First-principles data

Sr3MnBr8 (C222) by r2SCAN+U+rVV10 -> mean Bader basin volume (Sr) 19.5 Å³, mean Bader basin volume (Mn) 12.6 Å³, mean Bader basin volume (Br) 43.6 Å³